DFT (r2SCAN) gives BaCaGeO$_6$Ti [R3m, No. 160] a total magnetic moment of 0.00 μB per formula unit. DFT (PBE) gives W9P [P4/nmm] a total magnetic moment of 0.00 μB per formula unit. r2SCAN+rVV10 gives Al$_2$B$_2$Sc$_3$ [Cmmm, No. 65] (remark: the magnetic order is undecided) a total magnetic moment of 0.00 μB per formula unit. DFT (r2SCAN) predicts that Mn2FeIr [Fm-3m] (remark: another spin order may be lower) has a total magnetic moment of 7.03 μB per formula unit. r2SCAN+rVV10 gives CdMgO$_4$Pb [Imma, No. 74] a total magnetic moment of 0.00 μB per formula unit. v2-sregTM gives AlMn$_3$Te$_6$ [Pm, No. 6] a total magnetic moment of 9.86 μB per formula unit. DFT (PBEsol) predicts that Fe2CoPtB2 [Cm] (remark: another spin order may be lower) has a total magnetic moment of 5.42 μB per formula unit. r2SCAN+rVV10 gives LiMn$_{15}$Sb$_{16}$Sr$_8$ [Cm, No. 8] a total magnetic moment of 4.87 μB per formula unit.